{"compound": "tetragonal MoFe2ScN", "space_group": "#123", "system": "in the MoFe2GaN lattice", "method": "PBEsol+DMFT", "Sommerfeld coefficient γ [mJ/(mol K²)]": 33.255}
{"compound": "trigonal Al2MoVN4", "space_group": "#156", "method": "PBEsol+DMFT", "Sommerfeld coefficient γ [mJ/(mol K²)]": 7.792}
{"compound": "ZrPdAuIn", "space_group": "F-43m", "system": "+1% biaxial strain in the (111) plane", "method": "PBEsol+DMFT", "Sommerfeld coefficient γ [mJ/(mol K²)]": 3.588}
{"compound": "orthorhombic MoWAl4", "space_group": "#65", "method": "PBEsol+DMFT", "Sommerfeld coefficient γ [mJ/(mol K²)]": 13.848}